Computed values

When C₈H₂₀AsLiO₄ (#15) (external pressure of 9 GPa) is calculated with SevenNet-l3i5+D3(BJ) (machine-learned potential) (remark: doubtful: it relaxed to a cell whose proportions differ from the given one's by over 8%), the lowest optical phonon at the zone centre (negative if imaginary) is 27.11 cm⁻¹.
When SrCaAu₂Ga₂ (#164) is calculated with r²SCAN, the lowest optical phonon at the zone centre (negative if imaginary) is 58.52 cm⁻¹.
We ran vdW-DF3-opt2 on potassium nitrite (KNO₂) (#38) and found that its lowest optical phonon at the zone centre (negative if imaginary) is 18.54 cm⁻¹.
When Zr2Pt2AlSb (I-42d) (on the lattice of Zr2Ni2AlSb) is calculated with r²SCAN, the lowest optical phonon at the zone centre (negative if imaginary) is 113.8 cm⁻¹.
We ran PBEsol on Ti₂PtNiGe₂ (#160) (+2% [0001] uniaxial strain, lateral dimensions fixed) and found that its lowest optical phonon at the zone centre (negative if imaginary) is 109.0 cm⁻¹.
When NbVW (#164) ([0001], [1-100] shear strain component = +1.8%) is calculated with SevenNet-0 (machine-learned potential), the lowest optical phonon at the zone centre (negative if imaginary) is 75.54 cm⁻¹.
When CaNi₃B (#99) is calculated with HSEsol, the lowest optical phonon at the zone centre (negative if imaginary) is 167.5 cm⁻¹.
We ran PBEsol on Ta₂Nb₂CN₃ (#38) and found that its lowest optical phonon at the zone centre (negative if imaginary) is 159.6 cm⁻¹, its electron-phonon coupling constant λ is 0.255 and its electrons' mean free path at 300 K is 7.859 nm.